Calculated properties

formula; symmetry; system; method; cell spin magnetic moment [μ_B]; largest atomic spin magnetic moment [μ_B]
corundum-type In2O3; R-3c; Au substituting for In, 25% Au; r2SCAN; 2; 0.885